First-principles data

Calculations on Cs2KSb [#194] (temperature: 300) with derived from AMSET without the carriers' screening of phonons (r²SCAN's bands fitted to HSE06's, with spin-orbit coupling), and from the phonons' Boltzmann equation (r²SCAN+rVV10) yield a p-type zT_max at 600 K with κ_lat extrapolated from 300 K of 0.25. With derived from AMSET without the carriers' screening of phonons (r²SCAN's bands fitted to HSE06's, with spin-orbit coupling), and from the phonons' Boltzmann equation (r²SCAN), we obtain for Sc2TeSe2 [#71] a p-type zT_max at 600 K with κ_lat extrapolated from 300 K of 0.096. Calculations on Ru2ZnIn4Sn [P42/m] (temperature: 600, bands: hse06, carriers: holes, doping: 19) with derived from AMSET without the carriers' screening of phonons (r²SCAN's bands fitted to HSE06's, with spin-orbit coupling), and from the phonons' Boltzmann equation (r²SCAN) yield a p-type zT_max at 600 K with κ_lat extrapolated from 300 K of 0.84. Calculations on cubic AlAs with derived from AMSET without the carriers' screening of phonons (r²SCAN's bands fitted to HSE06's, with spin-orbit coupling), and from the phonons' Boltzmann equation (r²SCAN) yield a p-type zT_max at 600 K with κ_lat extrapolated from 300 K of 0.0382.